First-principles data

Within WC, Zr6MnNi (I4/mmm) is found to have an electronic DOS in a window of about ±0.2 eV centered on the Fermi energy of 1.227 states/eV per atom.
Within r²SCAN+U, a (10-14)-oriented FeIn(BO3)2 surface (R-3) (top layer O, then O and FeInB2O2, from the bulk band edges) is found to have a surface electron affinity χ of 4.98 eV.
Within PBE0, half-Heusler ErPdBi is found to have a modulus of elasticity in shear (isotropic) of 44.9 GPa, an isotropic Young's modulus of 115 GPa, an isotropic Poisson's ratio of 0.285, a stiffness matrix element C11 of 142 GPa, a stiffness matrix element C12 of 63.3 GPa and a stiffness matrix element C13 of 63.3 GPa. Experiment gives ErPdBi (F-43m) a Young's modulus of 110 GPa (half-Heusler, polycrystal, PEM).
Zr4FeAu (P4/mcc) was studied in r²SCAN + SOC, where its μ_orb of Fe (spins ∥ c) equals 0.020 μ_B.
MgHg2Zn3Te6 (P3m1) was studied in PET-OMAD-S+D3(BJ) (machine-learned potential), where its lowest Γ-point phonon frequency excluding acoustic modes (imaginary reported as negative) equals 12.56 cm^-1.
LiFe(SO4)2 (P21) was studied in r²SCAN+U, where its electron mass parallel to the a-axis equals 21 mₑ.
Ba2Pd3PtGa4 (P-4m2) was studied in DFT-r2SCAN, where its Ba 5d PDOS at EF (states/eV/Ba atom) equals 0.52, its Pd 4d PDOS at EF (states/eV/Pd atom) equals 0.24, its Pt 5d PDOS at EF (states/eV/Pt atom) equals 0.37, its Ga 4s PDOS at EF (states/eV/Ga atom) equals 0.068 and its Ga 4p PDOS at EF (states/eV/Ga atom) equals 0.60.
Within r²SCAN+rVV10, antifluorite Rb2S (Fm-3m) is found to have a density of states effective mass for electrons of 0.36 mₑ, a 300 K effective density of conduction-band states NC of 5.3e+18 per cm³, an energy of the next conduction band above the lowest one of 2.73 eV, a hole effective mass of 4.5 mₑ, a mh* (DOS) of 17 mₑ and an effective density of states for holes at T = 300 K of 1.8e+21 per cm³.
Within DFT-r2SCAN, MnAl2Sn (P4/nmm) is found to have a V/N of 18.1 A^3/atom.
SrPbTc2O6 (R32) was studied in DFT-r2SCAN, where its density equals 7.79 g/cm³, its signed distance to the hull of all other phases (positive above) equals 6 meV/atom and its cohesive energy of the solid equals 5.38 eV/atom.
BaSeI (Immm) (lattice fixed to that of BaSeBr) was studied in DFT-HSE06, where its ⟨dNN⟩ equals 3.001 angstrom and its ⟨d⟩ from the I site to its 4 NNs equals 3.387 angstrom.
Within HSEsol, MnCuGa (P63/mmc) (+2.4% biaxial strain in the (11-20) plane) is found to have a theoretical band gap of 0.00 eV.